| Formula | Symmetry | Method | Remark | Relative energy vs. the C2/m polymorph [meV atom⁻¹] |
|---|---|---|---|---|
| cubic AsSb | #225 | LDA (VWN) | doubtful: it includes the strain energy of another functional's geometry | 10.46 |